DFT results

crystal, symmetry, functional, result
cubic NiSb2, Pa-3, PBEsol, volume of the unit cell 240.1 Å³; number of atoms in the cell 12; volume per atom 20.01 Å³
hexagonal Tl2Ge4O9, P6_3/m, r2SCAN, unit cell volume 422.1 Å³; number of atoms in the cell 30
matlockite (PbFCl), P4/nmm, LDA, cell volume 113.5 Å³; number of atoms in the cell 6
FeSi-type ReSi, -, MS2, cell volume V 107.2 Å³; number of atoms in the cell 8; volume per atom 13.40 Å³
tetragonal GdMo4Si2, P4_2/mnm, PBE+U, cell volume (Z = 2) 240.1 Å³
rhombohedral LiY2CuTe4, R3m, r2SCAN+rVV10, cell volume (hexagonal axes) 674.4 Å³; number of formula units Z 3
monoclinic Fe5Co, P2/m, r2SCAN+rVV10, unit-cell volume 68.42 Å³; number of atoms in the cell 6; volume per atom 11.40 Å³
cubic SrZn2Y, Fm-3m, r2SCAN, volume of the conventional unit cell 406.9 Å³; number of formula units Z 4
trigonal Hf6CN5, P-3m1, PET-OMat-S (machine-learned potential), conventional cell volume (Z = 1) 141.7 Å³; volume per atom 11.81 Å³
hexagonal Y6NiIn2, P-62m, r2SCAN, unit cell volume 249.8 Å³; number of atoms in the cell 9
tetragonal VNi2Si2, I4/mmm, HISS, volume of the conventional unit cell 123.2 Å³; number of formula units Z 2
orthorhombic RuNiAu5Al, Pmm2, SevenNet-l3i5 (machine-learned potential), volume of the conventional unit cell 130.1 Å³; number of atoms in the cell 8; volume per atom 16.26 Å³
ZnPo, F-43m, HSE06, unit-cell volume 256.4 Å³; number of formula units Z 4; volume per atom 32.05 Å³
hexagonal ScV2, P6/mmm, PBEsol, volume of the conventional unit cell 47.83 Å³; number of atoms in the cell 3
triclinic Ni17Ag6Ge3, P-1, r2SCAN, cell volume 324.5 Å³; number of formula units Z 1; volume per atom 12.48 Å³
CaZr2WO8, I-42m, r2SCAN, cell volume (24 atoms) 289.0 Å³; volume per atom 12.04 Å³
monoclinic ZnSnO3, C2/m, SevenNet-0 (machine-learned potential), unit cell volume 254.9 Å³; number of atoms in the cell 20
cubic Pd3US4, Pm-3n, r2SCAN+rVV10, unit-cell volume (16 atoms) 294.9 Å³
monoclinic Hf4N3, C2/m, BEEF-vdW, cell volume V (Z = 2) 186.7 Å³; volume per atom 13.34 Å³
NiMn2Se4, Fd-3m, r2SCAN, unit cell volume (Z = 8) 1122 Å³; volume per atom 20.03 Å³
rhombohedral LaScIn2O6, R-3, PBEsol, "volume of the unit cell (hexagonal axes, 30 atoms) 448.5 Å³"
cubic Cs2Pb2O3, I2_13, vdW-DF3-opt2, unit cell volume (28 atoms) 741.6 Å³
graphite (C), P6_3/mmc, GFN1-xTB (tight binding), unit cell volume (4 atoms) 34.18 Å³
hexagonal CeNiPH2, P6_3/mmc, r2SCAN, cell volume V 117.3 Å³; number of formula units Z 2
tetragonal Ti2VPtN, P4/mmm, rVV10, unit-cell volume 67.13 Å³; number of atoms in the cell 5
cubic MgZn3Se4, P-43m, r2SCAN, volume of the unit cell 188.9 Å³; number of formula units Z 1; volume per atom 23.61 Å³
orthorhombic SrPbHf2O6, Pmm2, PBEsol, volume of the conventional unit cell 141.0 Å³; number of atoms in the cell 10
orthorhombic Cs2Ba3(P2O7)2, P2_12_12_1, B3LYP, volume of the conventional unit cell 1709 Å³; number of atoms in the cell 92; volume per atom 18.58 Å³
GaP, -, LDA, cell volume (Z = 4) 156.7 Å³
cubic Ba2ZrTiO6, Fm-3m, PBE, conventional cell volume (40 atoms) 567.8 Å³
trigonal PtAl5, P-3m1, r2SCAN, cell volume (Z = 1) 93.99 Å³
tetragonal SrAg2Ge2, I4/mmm, PBEsol, unit-cell volume (Z = 2) 208.3 Å³